Computed values

## Ni3Rh4Ir2 (space group C2/m)
r²SCAN results
3d orbital population per Ni atom (occupied states): 8.7
Ni 3d-band center vs. EF (occupied states): -2.17 eV
4d orbital population per Rh atom (occupied states): 8.2
Rh 4d-band center vs. EF (occupied states): -3.20 eV
5d orbital population per Ir atom (occupied states): 7.9
Ir 5d-band center vs. EF (occupied states): -3.71 eV

## Pd5PtIn2 (space group Pbam)
r²SCAN results
5p orbital population per In atom (occupied states): 1.9
In 5p-band center vs. EF (occupied states): -3.79 eV

## Zr6InAl (space group P4/mmm)
r²SCAN results
3p orbital population per Al atom (occupied states): 2.4
Al 3p-band center vs. EF (occupied states): -2.24 eV

## Zr2Cu2Ga (space group P4/mbm)
r²SCAN results
4p orbital population per Ga atom (occupied states): 2.8
Ga 4p-band center vs. EF (occupied states): -2.51 eV

## SrCoSi2 (space group Cmcm)
r²SCAN results
3d orbital population per Co atom (occupied states): 8.1
Co 3d-band center vs. EF (occupied states): -1.90 eV
3p orbital population per Si atom (occupied states): 3.1
Si 3p-band center vs. EF (occupied states): -3.59 eV

## KNaSnF6 (space group Pna21)
r²SCAN results
2p orbital population per F atom (occupied states): 5.7
DOS-weighted average of E − E_VBM over occupied F 2p states: -0.92 eV

## Na2AgSnBr5 (space group Cmc21)
r²SCAN+rVV10 results
4d orbital population per Ag atom (occupied states): 9.9
DOS-weighted average of E − E_VBM over occupied Ag 4d states: -2.60 eV
5s orbital population per Sn atom (occupied states): 2.0
DOS-weighted average of E − E_VBM over occupied Sn 5s states: -5.12 eV
5p orbital population per Sn atom (occupied states): 1.5
4p orbital population per Br atom (occupied states): 5.5

## C15H15F3N2O2S (space group P-1)
r²SCAN+rVV10 results
2p orbital population per N atom (occupied states): 3.6
DOS-weighted average of E − E_VBM over occupied N 2p states: -5.92 eV
3p orbital population per S atom (occupied states): 4.4
DOS-weighted average of E − E_VBM over occupied S 3p states: -1.22 eV
2p orbital population per F atom (occupied states): 5.1
DOS-weighted average of E − E_VBM over occupied F 2p states: -6.35 eV

## NbRhGe (space group Pnma)
r²SCAN results
4d orbital population per Nb atom (occupied states): 4.2
Nb 4d-band center vs. EF (occupied states): -2.52 eV
4d orbital population per Rh atom (occupied states): 8.3
Rh 4d-band center vs. EF (occupied states): -3.12 eV
4s orbital population per Ge atom (occupied states): 1.3
Ge 4s-band center vs. EF (occupied states): -9.89 eV

## LaScGa4 (space group P6/mmm)
r²SCAN results
4s orbital population per Ga atom (occupied states): 1.0
Ga 4s-band center vs. EF (occupied states): -7.23 eV
4p orbital population per Ga atom (occupied states): 2.2
Ga 4p-band center vs. EF (occupied states): -3.30 eV

## TlHg2Br5 (space group Cmcm)
r²SCAN+rVV10 results
6s orbital population per Tl atom (occupied states): 2.0
DOS-weighted average of E − E_VBM over occupied Tl 6s states: -3.51 eV
6p orbital population per Tl atom (occupied states): 0.8
5d orbital population per Hg atom (occupied states): 9.9
DOS-weighted average of E − E_VBM over occupied Hg 5d states: -5.79 eV
4p orbital population per Br atom (occupied states): 5.5

## pyrochlore Sn2Nb2O7
r²SCAN results
5s orbital population per Sn atom (occupied states): 1.8
DOS-weighted average of E − E_VBM over occupied Sn 5s states: -4.44 eV
5p orbital population per Sn atom (occupied states): 0.9
DOS-weighted average of E − E_VBM over occupied Sn 5p states: -4.68 eV
4d orbital population per Nb atom (occupied states): 2.5
DOS-weighted average of E − E_VBM over occupied Nb 4d states: -5.84 eV

## AgNiTe (space group P4/nmm)
r²SCAN results
4d orbital population per Ag atom (occupied states): 9.8
Ag 4d-band center vs. EF (occupied states): -4.83 eV
3d orbital population per Ni atom (occupied states): 9.0
Ni 3d-band center vs. EF (occupied states): -1.58 eV
5s orbital population per Te atom (occupied states): 1.8
Te 5s-band center vs. EF (occupied states): -12.49 eV

## K2TlLaO4 (space group P2/m)
r²SCAN results
3p orbital population per K atom (occupied states): 5.9
DOS-weighted average of E − E_VBM over occupied K 3p states: -12.24 eV
6s orbital population per Tl atom (occupied states): 0.9
DOS-weighted average of E − E_VBM over occupied Tl 6s states: -4.82 eV
6p orbital population per Tl atom (occupied states): 0.7
DOS-weighted average of E − E_VBM over occupied Tl 6p states: -2.06 eV

## Li3Nd3W2O12 (space group Ia-3d)
r²SCAN results
5d orbital population per Nd atom (occupied states): 1.2
DOS-weighted average of E − E_VBM over occupied Nd 5d states: -2.39 eV
5d orbital population per W atom (occupied states): 3.0
DOS-weighted average of E − E_VBM over occupied W 5d states: -3.81 eV
2p orbital population per O atom (occupied states): 4.9
DOS-weighted average of E − E_VBM over occupied O 2p states: -1.71 eV

## Ag6AuBi (space group P4/mmm)
r²SCAN results
6p orbital population per Bi atom (occupied states): 3.8
Bi 6p-band center vs. EF (occupied states): -3.36 eV

## Y3WAl3Ge2 (space group P-62m)
r²SCAN results
4d orbital population per Y atom (occupied states): 2.1
Y 4d-band center vs. EF (occupied states): -2.44 eV
5d orbital population per W atom (occupied states): 5.2
W 5d-band center vs. EF (occupied states): -1.78 eV
3p orbital population per Al atom (occupied states): 2.1
Al 3p-band center vs. EF (occupied states): -3.23 eV

## Ni14GaAs (space group P4/mmm)
r²SCAN results
4s orbital population per As atom (occupied states): 1.7
As 4s-band center vs. EF (occupied states): -12.68 eV
4p orbital population per As atom (occupied states): 3.7
As 4p-band center vs. EF (occupied states): -5.77 eV

## Ca2Rh3Bi (space group R-3m)
r²SCAN results
4d orbital population per Rh atom (occupied states): 8.6
Rh 4d-band center vs. EF (occupied states): -1.98 eV
6s orbital population per Bi atom (occupied states): 1.6
Bi 6s-band center vs. EF (occupied states): -12.03 eV
6p orbital population per Bi atom (occupied states): 3.6
Bi 6p-band center vs. EF (occupied states): -3.96 eV

## NiAu2Ga2 (space group P21/m)
r²SCAN results
4p orbital population per Ga atom (occupied states): 2.2
Ga 4p-band center vs. EF (occupied states): -3.96 eV

## YFeCoSi2 (space group I-4m2)
r²SCAN results
3p orbital population per Si atom (occupied states): 3.0
Si 3p-band center vs. EF (occupied states): -3.51 eV

## BaMg2Au3 (space group Cmcm)
r²SCAN results
5p orbital population per Ba atom (occupied states): 6.0
Ba 5p-band center vs. EF (occupied states): -14.24 eV
5d orbital population per Au atom (occupied states): 9.8
Au 5d-band center vs. EF (occupied states): -4.73 eV

## C12H14Br2I4N2Pb (space group P21/c)
r²SCAN+rVV10 results
2p orbital population per N atom (occupied states): 3.8
DOS-weighted average of E − E_VBM over occupied N 2p states: -9.04 eV
1s orbital population per H atom (occupied states): 0.6
DOS-weighted average of E − E_VBM over occupied H 1s states: -7.18 eV
6s orbital population per Pb atom (occupied states): 2.0
DOS-weighted average of E − E_VBM over occupied Pb 6s states: -6.88 eV

## MgPd3Au3 (space group P63/m)
r²SCAN results
4d orbital population per Pd atom (occupied states): 9.5
Pd 4d-band center vs. EF (occupied states): -2.41 eV
5d orbital population per Au atom (occupied states): 9.8
Au 5d-band center vs. EF (occupied states): -4.36 eV

## Ca4PdPt2Ag (space group R-3m)
r²SCAN results
4d orbital population per Pd atom (occupied states): 9.7
Pd 4d-band center vs. EF (occupied states): -2.79 eV
5d orbital population per Pt atom (occupied states): 9.5
Pt 5d-band center vs. EF (occupied states): -2.85 eV
4d orbital population per Ag atom (occupied states): 9.9
Ag 4d-band center vs. EF (occupied states): -5.28 eV

## TlCoScCl6 (space group C2)
r²SCAN+U+rVV10 results
3p orbital population per Cl atom (occupied states): 5.5
DOS-weighted average of E − E_VBM over occupied Cl 3p states: -2.14 eV

## In2Pa2S5 (space group Cmce)
r²SCAN+rVV10 results
3p orbital population per S atom (occupied states): 4.4
S 3p-band center vs. EF (occupied states): -3.93 eV

## GdReB4 (space group Pbam)
r²SCAN results
5d orbital population per Gd atom (occupied states): 2.1
Gd 5d-band center vs. EF (occupied states): -4.30 eV
4f orbital population per Gd atom (occupied states): 7.1
Gd 4f-band center vs. EF (occupied states): -4.66 eV
5d orbital population per Re atom (occupied states): 5.7
Re 5d-band center vs. EF (occupied states): -3.63 eV

## WPt8Zn2 (space group C2/m)
r²SCAN results
5d orbital population per W atom (occupied states): 4.8
W 5d-band center vs. EF (occupied states): -3.75 eV
5d orbital population per Pt atom (occupied states): 9.0
Pt 5d-band center vs. EF (occupied states): -3.58 eV
3d orbital population per Zn atom (occupied states): 10
Zn 3d-band center vs. EF (occupied states): -7.31 eV

## SrNb(BO3)2 (space group P-1)
r²SCAN results
4d orbital population per Nb atom (occupied states): 2.8
DOS-weighted average of E − E_VBM over occupied Nb 4d states: -5.25 eV
2p orbital population per B atom (occupied states): 1.0
DOS-weighted average of E − E_VBM over occupied B 2p states: -7.72 eV
2p orbital population per O atom (occupied states): 5.0
DOS-weighted average of E − E_VBM over occupied O 2p states: -6.05 eV

## C16H14BrCuN2O (space group P-1)
r²SCAN+rVV10 results
2p orbital population per N atom (occupied states): 3.2
DOS-weighted average of E − E_VBM over occupied N 2p states: -6.33 eV
1s orbital population per H atom (occupied states): 0.7
DOS-weighted average of E − E_VBM over occupied H 1s states: -6.56 eV
3d orbital population per Cu atom (occupied states): 9.7
DOS-weighted average of E − E_VBM over occupied Cu 3d states: -1.24 eV

## La6PtSe5 (space group C2/m)
r²SCAN+rVV10 results
5d orbital population per La atom (occupied states): 2.1
La 5d-band center vs. EF (occupied states): -2.92 eV
4f orbital population per La atom (occupied states): 0.2
La 4f-band center vs. EF (occupied states): -2.67 eV
5d orbital population per Pt atom (occupied states): 8.8
Pt 5d-band center vs. EF (occupied states): -3.55 eV